Calculated properties

crystal, symmetry, case, method, remark, result
monoclinic Na4Pd(PO4)2, C2/m, -, HSE06 hybrid DFT, -, calculated Eg (direct) 4.17 eV; calculated fundamental gap including spin–orbit effects 4.12 eV
monolayer BiOCl/Pt(111) interface, -, -, r2SCAN+rVV10, -, unrelaxed work of separation W_sep 0.460 J m⁻²; equilibrium interlayer distance deq 2.937 Å; WF of the contact 5.866 eV; vacuum level change (sheet-covered minus bare surface) -0.661 eV
In2Ti2O7, C2/m, Co on In's site, r2SCAN with HSE06 band edges, further charges may be stable, (2+/+) CTL above the VBM 0.94 eV; (2+/+) CTL below the CBM 3.93 eV; (+/0) CTL above the VBM 1.24 eV; donor ionization energy (+/0) 3.62 eV; acceptor ionization energy (0/-) 2.54 eV; (0/-) CTL below the CBM 2.32 eV
rhombohedral Y3Ni2Ir7, R-3m, -, r2SCAN meta-GGA, -, G 79.2 GPa; E 212 GPa; Poisson's ratio 0.34; mass per unit volume 14.3 g cm⁻³; hydrostatic bulk modulus 219 GPa; universal anisotropy index (5G_V/GR + KV/KR − 6) 0.56